Computed values

| formula | space group | theory | result |
|---|---|---|---|
| α-Sr2CrO4 | I4/mmm | DFT (PBE) | volume of the conventional unit cell (14 atoms) 184.8 Å³; volume per atom 13.20 Å³ |
| HfZrS3 | C2/m | r2SCAN meta-GGA | unit cell volume (20 atoms) 403.8 Å³ |
| rhombohedral Ir1 Rb1 S2 | R-3m | DFT (PBEsol) | volume of the unit cell (hexagonal axes) 293.4 Å³; number of formula units Z 3; volume per atom 24.45 Å³ |
| cubic Be1 Pd2 Zr1 | Fm-3m | r2SCAN meta-GGA | unit-cell volume 247.2 Å³; number of formula units Z 4; volume per atom 15.45 Å³ |